First-principles data

| crystal | symmetry | case | functional | remark | result | measured |
|---|---|---|---|---|---|---|
| CsNaSn2Sb2 | P3m1 | - | r²SCAN+rVV10 | - | shear modulus 15 GPa; Young's modulus 38 GPa | - |
| BaSrO2 | R-3m | - | HSE06 | - | calculated least direct gap 4.00 eV; calculated band gap with spin-orbit coupling 3.94 eV | - |
| ScMgRh2Ga2 | P-3m1 | - | r2SCAN | - | plasma frequency 4.11 eV; rms Fermi velocity 6.45 ×10⁵ m/s; resistivity times mean free path 19.2 ×10⁻¹⁶ Ω m²; lowest plasma frequency 3.22 eV; highest plasma frequency 4.49 eV; resistivity times mean free path along best axis 16.3 ×10⁻¹⁶ Ω m² | - |
| PtTeS on TeO2 | - | - | r²SCAN+rVV10 with HSE06 band edges | this method failed a lab check: barrier for holes | hole barrier from the lower sheet into the upper -0.219 eV | - |
| aluminum nitride | - | Mg on the Al site (Mg_Al) | HSE06 | further charges may be stable | transition level above valence band (0/-1) 0.68 eV; transition level below conduction band (0/-1) 4.92 eV | AlN (P63mc): defect level above the valence band 510 meV (for Mg, acceptor, approximate value, optical and electrical measurements) |
| PtAu2Ga6 | Immm | - | r2SCAN | - | width of hyperbolic range 0.00 eV; mean interband ε2 from 800 to 2500 nm 29 | - |
| CaLa2Y4 | R-3m | - | r2SCAN | - | log moment slope with log volume 1.44; hydrostatic bulk modulus 30.2 GPa | - |
| beta-PbO2 | P42/mnm | - | r²SCAN+D3(BJ) | doubtful: it includes the strain energy of another functional's geometry | formation energy -1.04 eV/atom | formation enthalpy -277.4 kJ/mol (plattnerite, 298.15 K) |
| thallium(I) triiodide | R-3m | - | r²SCAN+rVV10 | - | volume 47.7 Å³/atom | - |
| Cs3Nd2ErSe6 | C2/m | - | r²SCAN+rVV10 | 4f levels left out | energy above hull 6 meV/atom; density 5.54 g/cm³ | - |
| La4N2Te2S | C2/m | - | r²SCAN+rVV10 | - | bulk over shear modulus 1.87; longitudinal sound speed 4.03 km/s; transverse sound speed 2.25 km/s; mean sound speed 2.50 km/s; Debye temperature 250 K; minimum lattice thermal conductivity 0.53 W/(m K) | - |
| Ba5Mg4In4 | C2/m | - | PBEsol | doubtful: it relaxed to a cell whose proportions differ from the given one's by over 8% | lowest optical phonon at the zone centre (negative if imaginary) 35.25 cm⁻¹ | - |